Computed values

When Na₃Er₂SbTe₆ (C2/m, monoclinic) is calculated with r²SCAN+rVV10 shifted to the HSE06 gap, the refractive index at long wavelengths is 2.95, the electronic permittivity is 8.72, the refractive index at 589 nm is 3.55, the birefringence at long wavelengths is 0.267, the birefringence at 589 nm is 0.567 and the onset of direct absorption at 1 per μm is 2.42 eV.